Simulation summary

According to DFT-HSE06, Pu2CeNa3S6 (C2/m, No. 12) has a theoretical minimum vertical gap between the valence and conduction bands of 2.50 eV.
At the DFT-HSE06 level, GaZnON (Pmc21, No. 26) shows a theoretical minimum vertical gap between the valence and conduction bands of 1.82 eV and a theoretical band gap in the presence of spin-orbit coupling of 1.79 eV.
According to DFT-HSE06, ULiCsSe3 (Cmcm, No. 63) has a theoretical minimum vertical gap between the valence and conduction bands of 2.58 eV.
At the DFT-HSE06 level, Nd2Ca3Ge4 (P21/c, No. 14) (remark: 4f levels left out) shows a theoretical minimum vertical gap between the valence and conduction bands of 0.53 eV.
According to DFT-HSE06, Mo2AcSrO8 (I-4m2, No. 119) has a theoretical minimum vertical gap between the valence and conduction bands of 1.38 eV.
At the DFT-HSE06 level, YScO3 (yttrium scandate) (P63cm, No. 185) shows a theoretical minimum vertical gap between the valence and conduction bands of 4.87 eV.
According to DFT-HSE06, PtAgSr3O6 (R-3c, No. 167) has a theoretical minimum vertical gap between the valence and conduction bands of 0.33 eV.
According to r²SCANh, 2-manganese tetraphosphide (r2SCAN-optimized structure) has a theoretical minimum vertical gap between the valence and conduction bands of 1.42 eV. When MnP4 (monoclinic 8-layer (8L), C2/c) is measured, the band gap is 0.28 eV (single crystal, thermal gap, twice the resistivity activation energy, resistivity vs temperature).